Simulation summary

YSe2Cl2 [C2/m, no. 12]; r²SCAN+rVV10; E above hull: 78 meV/atom; cohesive energy: 4.21 eV/atom; ρ_calc: 3.54 g/cc
delafossite AgRhO2 [R-3m]; SCAN; V/N: 12.7 Å³/atom